Simulation summary

According to r2SCAN+D4, the bismuth gold sulfide BiAu3S3 [R-3c, rhombohedral] has a formation energy per atom of -0.15 eV per atom. According to GFN1-xTB (tight binding), the gallium aluminum phosphide GaAlP2 [P3m1, trigonal] (-2% uniaxial strain along [0001]) has an E_strain of 3.653 meV/atom and a uniaxial normal stress (compression negative) of -2.650 GPa.